Computed values

| compound | space group | functional | result |
|---|---|---|---|
| B5As3Sb2 | C2 | r²SCAN+D3(BJ) | conventional cell volume 302.9 Å³; number of formula units Z 2 |
| B1 GeC | - | PBEsol+D3(BJ) | volume of the unit cell (Z = 4) 79.89 Å³ |
| CoRuIr₂O₈ | Cmmm | r²SCAN+U | unit cell volume 251.8 Å³; number of formula units Z 2 |
| NiSi | P63/mmc | BEEF-vdW | volume of the unit cell (Z = 2) 62.67 Å³ |